DFT results

With r2SCAN, we obtain for CaMg₄Ge₂ [P4₂/mnm] a L* value of 82, a colour parameter a* of -4, a b* of 2 and a C* of 4. With r2SCAN, we obtain for ScFeCoP₂ [I-4m2] a ħω_p of 3.77 eV, an rms band velocity at the Fermi level of 3.90 ×10⁵ m/s, a resistivity–mean free path product (ρλ) of 14.5 ×10⁻¹⁶ Ω m², an ωp,min of 3.26 eV, a maximum plasma energy ħω_p of 4.62 eV and a ρλ product along the best axis of 10.9 ×10⁻¹⁶ Ω m². With r2SCAN+rVV10+SOC, we obtain for K3NaZn2Se4 [Cm] a cell volume per atom of 27.5 Å3/atom. Calculations on La₄AlGe₃ [Pmm2] with r2SCAN yield a PDOS(EF) of lanthanum 5d orbitals per eV per atom of La of 0.69, a PDOS(EF) of lanthanum 4f orbitals per eV per atom of La of 0.071, a PDOS(EF) of aluminum 3p orbitals per eV per atom of Al of 0.30, a PDOS(EF) of germanium 4s orbitals per eV per atom of Ge of 0.022 and a PDOS(EF) of germanium 4p orbitals per eV per atom of Ge of 0.18. With r2SCAN+U+rVV10, we obtain for KAgFe₂Br₈ [P-3] an ab-plane effective electron mass of 15 mₑ and a me*[001] of 25 mₑ. Calculations on Ru5Ir [P-62m] with BEEF-vdW (remark: doubtful) yield a density of states within about 0.2 eV of the Fermi energy of 0.845 states/eV per atom. With r2SCAN + SOC, we obtain for CB electrons in CaAgBiF₆ [P4₂nm] (remark: The electrons are so heavy that they may hop rather than move in bands, which the calculation assumes) a thermopower at 900 K for a doping level of 1e+18 cm⁻³ of -810 μV/K, a thermopower at 900 K for a doping level of 1e+19 cm⁻³ of -612 μV/K, a thermopower at 900 K for a doping level of 1e+20 cm⁻³ of -413 μV/K and a thermopower at 900 K for a doping level of 1e+21 cm⁻³ of -210 μV/K. Calculations on electrons in KCuHfS3 [Cmcm] with HSE06 + SOC yield a maximum PF/τ at 300 K of 17 ×10¹⁰ W/(m K² s), a maximum PF/τ at 600 K of 39 ×10¹⁰ W/(m K² s) and a maximum PF/τ at 900 K of 55 ×10¹⁰ W/(m K² s). With r2SCAN+rVV10, we obtain for chromium thiochloride (CrSCl) [Pmmn] a monolayer total magnetic moment of 3 μB per formula unit, a layer thickness between outermost atomic planes of 5.32 Å, a monolayer strain on release from the crystal of -0.3 %, a stacking period per layer in the parent crystal of 7.31 Å and a minimum interlayer atom–atom distance of 3.57 Å. Calculations on Ca₆Au₅Ga [Immm] with r2SCAN yield a n(Au 5d) per atom summed over filled states of 9.8, an EF-referenced center of mass of the occupied Au 5d partial DOS of -4.66 eV, a n(Ga 4s) per atom summed over filled states of 1.7, an EF-referenced center of mass of the occupied Ga 4s partial DOS of -5.78 eV, a n(Ga 4p) per atom summed over filled states of 3.2 and an EF-referenced center of mass of the occupied Ga 4p partial DOS of -1.30 eV. With r2SCAN+U, we obtain for K2Mn3O7 [P-1] a Bader partial charge averaged over K sites of 0.86 e, a Bader partial charge averaged over Mn sites of 1.98 e and a Bader partial charge averaged over O sites of -1.10 e. Calculations on Lu₅AlTeO₁₂ [C2] (temperature: 300) with r2SCAN yield a phonon thermal conductivity κph in the direction where it is highest, from the Boltzmann equation with r2SCAN at 300 K of 10.23 W/mK, a lattice contribution to the thermal conductivity at 300 K (directional average, single isotope per element, r2SCAN + BTE) of 9.12 W/mK, a proportion of heat-carrying phonon scattering due to four-phonon interactions in an r2SCAN BTE calculation at 300 K of 3.2 %, a phonon mean free path at which the normalized cumulative κL reaches 0.5 (BTE with r2SCAN, T = 300 K) of 85.4 nm, a lattice contribution to the thermal conductivity along a at 300 K (Boltzmann transport, r2SCAN functional) of 8.25 W/mK and a κ_lat,b (300 K, BTE, r2SCAN) of 10.23 W/mK. Calculations on Co₂₁Cu₆Al₂₅Ge₂ [R-3m] with r2SCAN yield a formation energy per atom of -0.41 eV/atom. With r2SCAN, we obtain for VRh6Pt [P4/mmm] an unscreened Drude plasma frequency ħω_p of 6.04 eV, a lowest bare plasma energy over all polarisations of 5.89 eV, a lowest bulk plasmon energy of 9.16 eV, a LSPR quality factor −ε′/ε″ (λ = 633 nm) of 0.74, a solar absorptance αs (opaque) of 21 % and a daylight transmittance of a 10 nm film of 9 %. Calculations on Ca₅Y₃Se₈ [R-3m] with r2SCAN+rVV10 yield a cell volume per atom of 24.7 Å3/atom. Calculations on CB electrons in CuBS₂ [P2₁] with HSE06 + SOC yield a thermopower at 300 K for a doping level of 1e+18 cm⁻³ of -599 μV/K, a thermopower at 300 K for a doping level of 1e+19 cm⁻³ of -402 μV/K, a thermopower at 300 K for a doping level of 1e+20 cm⁻³ of -211 μV/K and a thermopower at 300 K for a doping level of 1e+21 cm⁻³ of -65 μV/K. Calculations on a Cu interstitial in La₃Cu₃Sb₄ [I-43d] with r2SCAN with HSE06 band edges yield a charge-state transition level (+/0) referenced to the VBM of 0.53 eV and a charge-state transition level (+/0) under the CBM of 0.01 eV. Calculations on Y₂AgAu₄Ga₃ [P-4m2] with r2SCAN yield a calculated band gap including spin-orbit coupling of 0.00 eV. With r2SCAN+rVV10, we obtain for C₆H₄N₄S [Pbcn] a principal EFG component Vzz at the S site of 18.9 ×10²¹ V/m², a S quadrupolar asymmetry parameter ηQ of 0.92, an absolute value of eQV_zz/h at the sulfur nucleus of 31.7 MHz and a position of the highest-frequency peak in the sulfur NQR spectrum of 18.0 MHz. With r2SCAN, we obtain for the (110) facet of cubic perovskite YRh₃B a work function Φ of 4.01 eV. Calculations on amorphous silicon aluminum boron oxide (Al/(Si+Al+B) = 0.1, B/(Si+Al+B) = 0.06) with r2SCAN+rVV10 (remark: a learned potential made the glass; this method failed its lab check; its conductivities tend to be low) yield an AF thermal conductivity at 300 K of 0.956 W/mK and a thermal diffusivity α at 300 K of 0.573 mm²/s. Calculations on WMo₂Se₄Te₂ [P3m1] with HSE06+D3 yield a calculated smallest valence-to-conduction band gap at the same k-point of 1.121 eV and a hole effective mass (harmonic mean over directions) of 0.693 mₑ. With DD-RSH-CAM, we obtain for Li on Ca's site in CaSi2O5 [P-1] (site 2i at 0.11 0.53 0.21) (remark: further charges may be stable) a charge-state transition level (0/-) referenced to the VBM of 2.43 eV and a charge-state transition level (0/-) under the CBM of 6.54 eV. With r2SCAN, we obtain for Ba₃YB₉O₁₈ [P6₃/m] a splitting of the top two valence bands of 0.00 eV.